{"formula": "CoMoN2", "sg": "P63/mmc", "xc": "r2SCAN", "volume per atom [Å³ per atom]": 9.5}
{"formula": "SiGe", "sg": "Pmma", "measured": "Si0.5Ge0.5 (alloy, amorphous): optical gap 1.43 eV (film, hydrogenated a-Si,Ge:H, about 50 at.% Ge, magnetron sputtered, Tauc plot)", "xc": "LAK", "theoretical VBM–CBM gap [eV]": 0.89}
{"formula": "alpha-iron(II) molybdate", "sg": "C2/m", "xc": "r2SCAN+U", "donor d-state share of the VB top or acceptor d-state share of the CB bottom (whichever is smaller) [%]": 53}
{"formula": "LiCuS", "sg": "Cmcm", "xc": "r2SCAN+D4", "E_form [eV/atom]": -0.72}
{"formula": "Ba2PtIrN2", "sg": "P4/mmm", "xc": "r2SCAN", "energy relative to competing phases [meV/atom]": 27, "N(EF) [per eV per atom]": 0.29}
{"formula": "MgZn2Te3", "sg": "I-4m2", "xc": "PBEsol", "remark": "without LO-TO splitting", "ω_max(Γ) [cm^-1]": 286}
{"formula": "Cd3SnAs2Te2", "sg": "Pmc21", "xc": "r2SCAN+rVV10", "volumetric mass density [g/cm^3]": 5.66, "energy relative to competing phases [meV/atom]": 62, "atomisation energy per atom [eV/atom]": 2.61}
{"formula": "TaNbMoP3", "sg": "P3m1", "xc": "PBEsol", "lowest zone-centre optic mode frequency (negative when imaginary) [cm^-1]": 145.2, "phonon-limited in-plane resistivity ρab at 300 K [μΩ-cm]": 23.76, "c-axis electron-phonon resistivity at 300 K [μΩ-cm]": 25.85, "electron-phonon coupling constant λ": 0.268, "electron mean free path λ (300 K) [nm]": 8.772}